Computed values

HSEsol run on NbPt (space group Pm-3m) finished: near-Fermi-level density of states (DOS, window half-width ≈ 0.2 eV) = 1.017 states/eV per atom, average v_F = 5.870 10⁵ m/s, relative energy vs. the Pmma polymorph = 460.0 meV/atom
r2SCAN meta-GGA run on tetragonal CaFeAsF (space group #129) finished: cell volume per atom = 16.4 Å^3/atom
r2SCAN meta-GGA run on orthorhombic WCr5 (space group #65) finished: imaginary part of the interband dielectric function at 3 eV = 30, imaginary part of the interband dielectric function at 5 eV = 14
r2SCAN+rVV10 run on rhombohedral Sn4Bi3 (space group #166) finished: PDOS(E_F) of tin 5s orbitals per eV per atom of Sn = 0.099, PDOS(E_F) of tin 5p orbitals per eV per atom of Sn = 0.30, PDOS(E_F) of bismuth 6s orbitals per eV per atom of Bi = 0.030, PDOS(E_F) of bismuth 6p orbitals per eV per atom of Bi = 0.40
r2SCAN meta-GGA run on La3Au2 (space group C2/m) finished: DOS(E_F) (with SOC) = 0.94 per eV per atom
r2SCAN+U run on CoFeGe2O6 (space group C2/c) finished: avg. spin mag. moment per Co (own + induced) = 3 μB, avg. spin mag. moment per Fe (own + induced) = 4 μB
r2SCAN meta-GGA run on Ta3W5 (space group Pmm2) finished: cell volume per atom = 16.9 Å^3/atom
r2SCAN+rVV10 run on tetragonal ZrO2(001) deposited on cubic PbTe(100) finished: ideal work of separation = 0.39 J m⁻², shortest nearest-neighbor distance across the interface = 2.69 Å, interface dipole = 0.33 eV
r2SCAN meta-GGA run on tetragonal Zr4FeAg (space group #124) finished: PDOS(E_F) of zirconium 4d orbitals per eV per atom of Zr = 0.81, PDOS(E_F) of iron 3d orbitals per eV per atom of Fe = 0.47, PDOS(E_F) of silver 4d orbitals per eV per atom of Ag = 0.051
r2SCAN+rVV10 with HSE06 band edges run on fcc Al(100) contact on tetragonal ScVO4(101) (remark: this method failed a lab check: a barrier's change between two metals on one substrate) finished: n-type Schottky barrier height = 0.264 eV, p-type Schottky barrier height = 3.88 eV
LAK run on hexagonal AuCuIn2O4 (space group #187) finished: average electron effective mass = 0.45 m_e
r2SCAN meta-GGA run on monoclinic Mg8Pt2Sn (space group #12) finished: DOS(E_F) = 0.32 per eV per atom